Simulation summary

According to r²SCAN, Y3Zn2Si4 (C2/m) (remark: metallic, and in good metals electrons carry most of the heat) has a Pugh ratio (K/G) of 1.34, a longitudinal speed of sound of 6.28 km/s, a shear-wave speed cs of 3.84 km/s, a Debye-averaged speed of sound of 4.24 km/s, a ΘD of 472 K and a theoretical minimum κL of 1.1 W m⁻¹ K⁻¹. At the r²SCAN level, YRhIr2B2 (Cmmm) (remark: metallic, and in good metals electrons carry most of the heat) shows a Pugh ratio (K/G) of 1.98, a longitudinal speed of sound of 5.78 km/s, a shear-wave speed cs of 3.18 km/s, a Debye-averaged speed of sound of 3.54 km/s, a ΘD of 446 K and a theoretical minimum κL of 1.2 W m⁻¹ K⁻¹. According to r²SCAN, Pr3Sb5O12 (I-43m) has a Pugh ratio (K/G) of 1.50, a longitudinal speed of sound of 4.43 km/s, a shear-wave speed cs of 2.63 km/s, a Debye-averaged speed of sound of 2.91 km/s, a ΘD of 336 K and a theoretical minimum κL of 0.81 W m⁻¹ K⁻¹. At the r²SCAN level, Y2AgAu2 (P4/mbm) (remark: metallic, and in good metals electrons carry most of the heat) shows a Pugh ratio (K/G) of 3.55, a longitudinal speed of sound of 3.50 km/s, a shear-wave speed cs of 1.59 km/s, a Debye-averaged speed of sound of 1.79 km/s, a ΘD of 187 K and a theoretical minimum κL of 0.46 W m⁻¹ K⁻¹. At the r2SCAN+rVV10 level, Ba3Se2S (Immm) shows a Pugh ratio (K/G) of 1.73, a longitudinal speed of sound of 3.97 km/s, a shear-wave speed cs of 2.27 km/s, a Debye-averaged speed of sound of 2.52 km/s, a ΘD of 229 K and a theoretical minimum κL of 0.44 W m⁻¹ K⁻¹. According to r²SCAN, sodium tetrathiophosphate (I-43m) has a Pugh ratio (K/G) of 5.19, a longitudinal speed of sound of 3.88 km/s, a shear-wave speed cs of 1.52 km/s, a Debye-averaged speed of sound of 1.72 km/s, a ΘD of 185 K and a theoretical minimum κL of 0.50 W m⁻¹ K⁻¹. At the r²SCAN level, Zr5AlSb3 (P63/mcm) (remark: metallic, and in good metals electrons carry most of the heat) shows a Pugh ratio (K/G) of 1.65, a longitudinal speed of sound of 5.37 km/s, a shear-wave speed cs of 3.11 km/s, a Debye-averaged speed of sound of 3.45 km/s, a ΘD of 371 K and a theoretical minimum κL of 0.84 W m⁻¹ K⁻¹. At the r²SCAN level, Sr3SiO5 (P4/ncc) shows a Pugh ratio (K/G) of 1.24, a longitudinal speed of sound of 5.28 km/s, a shear-wave speed cs of 3.29 km/s, a Debye-averaged speed of sound of 3.63 km/s, a ΘD of 443 K and a theoretical minimum κL of 1.1 W m⁻¹ K⁻¹. At the r²SCAN level, Mg2PdBi (P4/mmm) (remark: metallic, and in good metals electrons carry most of the heat) shows a Pugh ratio (K/G) of 4.81, a longitudinal speed of sound of 3.31 km/s, a shear-wave speed cs of 1.33 km/s, a Debye-averaged speed of sound of 1.51 km/s, a ΘD of 163 K and a theoretical minimum κL of 0.44 W m⁻¹ K⁻¹. According to r²SCAN, ZrNiIrGa (I-4m2) (remark: metallic, and in good metals electrons carry most of the heat) has a Pugh ratio (K/G) of 4.50, a longitudinal speed of sound of 4.67 km/s, a shear-wave speed cs of 1.93 km/s, a Debye-averaged speed of sound of 2.19 km/s, a ΘD of 264 K and a theoretical minimum κL of 0.78 W m⁻¹ K⁻¹. At the r²SCAN level, CaO3 (Aea2) shows a Pugh ratio (K/G) of 2.80, a longitudinal speed of sound of 6.28 km/s, a shear-wave speed cs of 3.09 km/s, a Debye-averaged speed of sound of 3.47 km/s, a ΘD of 451 K and a theoretical minimum κL of 1.3 W m⁻¹ K⁻¹. At the r²SCAN level, ScPd4Au4 (I4/mmm) (remark: metallic, and in good metals electrons carry most of the heat) shows a Pugh ratio (K/G) of 3.14, a longitudinal speed of sound of 4.02 km/s, a shear-wave speed cs of 1.90 km/s, a Debye-averaged speed of sound of 2.14 km/s, a ΘD of 251 K and a theoretical minimum κL of 0.68 W m⁻¹ K⁻¹.